First-principles data

Compound & Symmetry & Theory & 50 K vibrational entropy [J/(mol K)] & 100 K vibrational entropy [J/(mol K)] & 200 K vibrational entropy [J/(mol K)] & 298 K vibrational entropy [J/(mol K)] & 600 K vibrational entropy [J/(mol K)] & 1000 K vibrational entropy [J/(mol K)] \\
\hline
calcium aluminum antimonide Ca$_5$Al$_2$Sb$_6$ & Pbam & r2SCAN+rVV10 & 64 & 183 & 365 & 485 & 706 & 870 \\